MgNi2GeO5 in C2/m by r2SCAN+U => unit cell volume (144 atoms) 1423 Å³, volume per atom 9.880 Å³